Simulation summary

r2SCAN+U gives CrCaF<sub>5</sub> in P2<sub>1</sub>2<sub>1</sub>2<sub>1</sub> a site-resolved magnetic moment (Cr) of 2.37 μ_B. DFT-r2SCAN predicts that Cd<sub>2</sub>LiCs<sub>3</sub>F<sub>9</sub> in P-3m1 has a site-resolved magnetic moment (Cd) of 0.10 μ_B. r2SCAN+U predicts that SrLa7Mn8O24 in Pm-3m has a site-resolved magnetic moment (Mn) of 3.36 μ_B. DFT-r2SCAN gives Co<sub>9</sub>FeTa<sub>2</sub> in P4/mmm a site-resolved magnetic moment (Ta) of -0.27 μ_B and a site-resolved magnetic moment (Fe) of 3.01 μ_B.